DFT results

PdSb2O6 (P321) | r2SCAN | unit cell volume (Z = 3) 312.4 Å³ | volume per atom 11.57 Å³
RbCaI3 (Pnma) | r²SCAN+rVV10 | unit cell volume 816.0 Å³ | number of formula units Z 4
YPtGa4 (Cmcm) | PET-MAD-S 1.6 (machine-learned potential) | unit cell volume 435.5 Å³ | number of atoms in the cell 24 | volume per atom 18.15 Å³
ZnAl8As9 (I-4m2) | r2SCAN | unit cell volume 822.2 Å³ | number of atoms in the cell 36
YLaSi2 (Amm2) | LDA | unit cell volume (Z = 2) 181.6 Å³
Na2In2GeS6 (Cc) | PBE+D3 | unit cell volume 1089 Å³ | number of formula units Z 4 | volume per atom 24.74 Å³
SiPS (Pnna) | r2SCAN | unit cell volume (Z = 8) 534.2 Å³ | volume per atom 22.26 Å³
Zn5Se2Te3 (I-4m2) | LDA | unit cell volume (20 atoms) 501.4 Å³
NbNiSi (F-43m) | MACE-MPA-0 (machine-learned potential) | unit cell volume (12 atoms) 180.8 Å³ | volume per atom 15.07 Å³
MgFeRhO4 (P4122) | r²SCAN+U | unit cell volume 306.3 Å³ | number of atoms in the cell 28 | volume per atom 10.94 Å³
Ti2NS2 (R-3m) | r2SCAN | unit cell volume (hexagonal axes, Z = 3) 226.8 Å³
Mg2Al2Se5 (P-3m1) | r²SCAN+rVV10 | unit cell volume (9 atoms) 208.3 Å³ | volume per atom 23.14 Å³